Formula	Symmetry	Method	Result
MoZrO4	P2_1	DFT-PBEsol	unit cell volume 130.7 Å³; number of formula units Z 2
VAs4	C2/c	DFT-r2SCAN	unit cell volume (Z = 4) 386.2 Å³; volume per atom 19.31 Å³
Cr8Y7O24	Pm	DFT-r2SCAN	cell volume V 426.7 Å³; number of formula units Z 1
NiSc2Si2	P4/mbm	DFT-r2SCAN	unit-cell volume (10 atoms) 158.8 Å³; volume per atom 15.88 Å³
zinc-blende SiGe	F-43m	DFT-r2SCAN	cell volume V 170.5 Å³; number of formula units Z 4
GaIn2N3	P3m1	GFN1-xTB (tight binding)	conventional cell volume (Z = 2) 188.8 Å³; volume per atom 15.73 Å³
ZrHf3Se8	C2/m	PET-OMat-S+D3(BJ) (machine-learned potential)	volume of the unit cell (24 atoms) 583.1 Å³
TiTa2Mg2	I4/mmm	mBEEF	unit cell volume (Z = 2) 183.6 Å³